Calculated properties

WN2 (space group Fd-3m) by r²SCAN -> E_above_hull 166 meV per atom, cohesive energy of the solid 6.15 eV/atom, calculated density 4.58 g/cm³, spin-orbit-corrected formation energy per atom -0.283 eV/atom [observed: WN2 (phase not stated): density = 7.7 g/cm³ (298 K)]
Cs2PtTe2 (space group Immm) by r2SCAN+rVV10 -> E_above_hull 0.0 meV per atom, cohesive energy of the solid 3.52 eV/atom, calculated density 6.35 g/cm³, spin-orbit-corrected formation energy per atom -0.960 eV/atom